DFT results

r²SCAN+U predicts that CoMoCl6 (space group C2) (remark: the magnetic order is undecided) has a total spin moment of 1.00 μB per formula unit.
r²SCAN+rVV10 predicts that Hf3VTe8 (space group R-3m) has a total spin moment of 1.82 μB per formula unit.
M06-SX predicts that Mn2CoZn (space group F-43m, cubic) (remark: not the ground state) has a total spin moment of 10.33 μB per formula unit.
PBE predicts that Fe2Pt2NiPd (space group P1, triclinic) (remark: another spin order may be lower) has a total spin moment of 7.64 μB per formula unit.
r2SCAN gives Y2Cu2O5 (space group C2/m) a total spin moment of 0.00 μB per formula unit.
optB86b-vdW predicts that Sn2As3 (space group R-3m) has a total spin moment of 0.00 μB per formula unit.
PBE gives SrMnBi2 (space group I-4m2, tetragonal) a total spin moment of 0.00 μB per formula unit.
N12 gives CoNiCu3 (space group Cm, monoclinic) (remark: another spin order may be lower) a total spin moment of 1.43 μB per formula unit.